Simulation summary

At the r2SCAN+rVV10 level, C₄H₄O₅N in No. 2 shows a splitting of the top two valence bands of 0.25 eV.
At the r2SCAN level, ZnAl₂SiO₆ in No. 15 shows a splitting of the top two valence bands of 0.00 eV.
According to r2SCAN, LiIrTl2H6 in P-3m1 has a splitting of the top two valence bands of 0.12 eV.
According to r2SCAN, Ba₂PaN₃ in No. 12 has a splitting of the top two valence bands of 0.17 eV.
At the r2SCAN+rVV10 level, HgH2SCl2 in Cmc21 shows a splitting of the top two valence bands of 0.04 eV.
At the r2SCAN+rVV10 level, C₁₈H₈BrClF₂O₃ in No. 2 shows a splitting of the top two valence bands of 0.00 eV.
According to r2SCAN, Ag₃SbO₄ in No. 91 has a splitting of the top two valence bands of 0.00 eV.
According to r2SCAN+rVV10, NaZn₂GaSe₄ in No. 121 has a splitting of the top two valence bands of 0.05 eV.
According to r2SCAN+rVV10, Rb5CuSb2 in R-3m has a splitting of the top two valence bands of 0.00 eV.
At the r2SCAN+rVV10 level, C₈H₂₂I₆N₂Sn₂ in No. 15 shows a splitting of the top two valence bands of 0.00 eV.
At the r2SCAN level, Ca₂ZnN₂ in No. 139 shows a splitting of the top two valence bands of 0.00 eV.
At the r2SCAN level, M'-TmTaO₄ shows a splitting of the top two valence bands of 0.10 eV.
According to r2SCAN+rVV10, C₉H₁₅NO₂ in No. 1 has a splitting of the top two valence bands of 0.10 eV.
At the r2SCAN level, GaAl3N4 in P-43m shows a splitting of the top two valence bands of 0.00 eV.
At the r2SCAN+rVV10 level, Sr₂GeS₄ in No. 11 shows a splitting of the top two valence bands of 0.19 eV.
According to r2SCAN+rVV10, Tl₃La₂BiS₆ in No. 12 has a splitting of the top two valence bands of 0.78 eV.
At the r2SCAN level, Pm(SeO₃)F in No. 11 shows a splitting of the top two valence bands of 0.00 eV.
According to r2SCAN+rVV10, Rb₆IBr₂Cl₃ in No. 12 has a splitting of the top two valence bands of 0.19 eV.
At the r2SCAN+rVV10 level, SrCd2Cl6 in P-31m shows a splitting of the top two valence bands of 0.00 eV.
According to r2SCAN, FeSi₄As₄ in No. 1 has a splitting of the top two valence bands of 0.04 eV.
According to r2SCAN, Rb₂K₃IO₆ in No. 12 has a splitting of the top two valence bands of 0.00 eV.
At the r2SCAN+rVV10 level, C₄H₁₀N₁₂O₂ in No. 9 shows a splitting of the top two valence bands of 0.00 eV.
At the r2SCAN+rVV10 level, RbKBeI₄ in No. 11 shows a splitting of the top two valence bands of 0.01 eV.
At the r2SCAN+rVV10 level, cubic K₂PtBr₆ shows a splitting of the top two valence bands of 0.00 eV.